DFT results

ZrS2 (space group R-3m), -3% (0001) biaxial strain; vdW-DF2; E_strain: 21.48 meV atom⁻¹; mean biaxial stress (tension positive): -4.745 GPa
Heusler LiRhGa2, (110) surface plane, terminated by LiRhGa2 over LiRhGa2; DFT-r2SCAN; displacement of surface lithium atoms away from the middle of the slab: 0.85 Å; displacement of surface rhodium atoms away from the middle of the slab: -0.11 Å; displacement of surface gallium atoms away from the middle of the slab: 0.02 Å
BaPtF (space group R-3m); DFT-HSE06; theoretical smallest valence-to-conduction band separation at the same k-point: 1.58 eV; theoretical SOC-corrected band gap: 0.73 eV; theoretical spin-orbit-corrected direct band-gap energy: 1.24 eV
Ti5H6 (space group Immm); DFT-r2SCAN; lightness (L*): 76; CIELAB a*: 1; b*: 0.00; CIELAB chroma C*: 1
RbHf2N3 (space group I4/mmm), (101) surface plane; DFT-r2SCAN (remark: may be polar); surface formation energy: 1.49 J/m²
Sr2Zn4InGe3 (space group P-4m2), (100) surface plane, terminated by SrZn2Ge2 over SrZn2InGe; DFT-r2SCAN; work function Φ: 3.71 eV
RbTlSnS3 (space group Cmcm); r2SCAN+rVV10; E_above_hull: 21 meV atom⁻¹; cohesive energy per atom: 3.44 eV/atom; crystallographic density D_x: 4.89 g/cm^3; formation energy with SOC: -0.769 eV/atom
NiAlBO4 (space group Pnma); r2SCAN+U; crystallographic density D_x: 4.43 g/cm^3; formation energy ΔE_cp relative to the most competing phases: -3 meV atom⁻¹
CsNbO3 (space group P21/c); DFT-r2SCAN; max. polar LO freq.: 870 cm-1
Pt2CoNi (space group C2/m); DFT-PBEsol; E_form: -0.04 eV/atom
Ba3Ga2GeSi (space group Imm2); DFT-r2SCAN; interband ε_2 averaged over 800–2500 nm: 10
TaAgAu (space group P4/nmm); DFT-r2SCAN; plasma frequency: 5.43 eV; RMS Fermi velocity: 7.54 ×10⁵ m/s; interconnect figure of merit ρλ: 13.3 ×10⁻¹⁶ Ω m²; smallest principal plasma frequency: 3.88 eV; plasma frequency along the direction where it is highest: 6.06 eV; ρλ along the most favorable axis: 10.6 ×10⁻¹⁶ Ω m²
NiZrTe2 (space group Cmce); r2SCAN+rVV10; sliding energy barrier: 3.68 meV/Å^2; barrier height for layer gliding (at the higher-barrier gap where there are two): 3.68 meV/Å^2
Zr5Sn3P (space group P63/mcm), neutral Zr vacancy (V_Zr), 4d (1/3, 2/3, z) with z = 0, Zr-rich chemical potentials; DFT-r2SCAN; unrelaxed defect formation energy: 2.84 eV; change in net magnetic moment: 0.0 μB
Ba3Ga3NbSi2O14 (space group P321); DFT-r2SCAN; theoretical smallest valence-to-conduction band separation at the same k-point: 4.18 eV
Sr2Au3Bi (space group P21/m), (20-1) surface; DFT-PBEsol; work function Φ: 2.96 eV
Ru2CuAl (space group P4mm); DFT-HSE06; min. optical phonon freq. at Γ (imag. as negative): 164.4 cm-1
Ho3Ir2Ge3 (space group Cmcm); DFT-r2SCAN; average Bader volume per Ho atom: 16.1 Å³; average Bader volume per Ir atom: 24.4 Å³; average Bader volume per Ge atom: 20.2 Å³
LaBiS3 (space group P21/m); DFT-HSE06; theoretical band gap E_g: 1.95 eV
CaMg3(CO3)4 (space group R32); DFT-r2SCAN; shear modulus μ: 47.2 GPa; E-modulus: 124 GPa; Poisson coefficient: 0.31; crystallographic density D_x: 2.89 g/cm^3; bulk modulus (K): 104 GPa; elastic anisotropy (universal index): 1.7; vs experiment: density 2.873 g/cm³ (huntite, 299 K, X-ray cell volume)
Mg2Rh3Sb2 (space group R3m), (01-12) surface, ending in half a plane of Mg over Mg and 2 Rh; DFT-r2SCAN; work function Φ: 3.53 eV
RbCr5S8 (space group C2/m); DFT-r2SCAN; E_form: -1.15 eV/atom
Ag2Ga2Se3S (space group C2), Sb dopant on a Se site (Sb_Se); r2SCAN, against HSE06's band edges; donor level below the CBM: 1.52 eV; energy of the defect's acceptor level (E_VBM = 0): 1.11 eV; depth of the defect's deepest level from the nearer band edge: 0.54 eV; defect PL peak position: 0.94 eV; defect capture barrier E_b (classical): 1.29 eV
Mg6FeO8 (space group Fm-3m); r2SCAN+U; shear modulus μ: 112 GPa; E-modulus: 270 GPa; Poisson coefficient: 0.21; crystallographic density D_x: 3.76 g/cm^3; bulk modulus (K): 153 GPa; elastic anisotropy (universal index): 0.09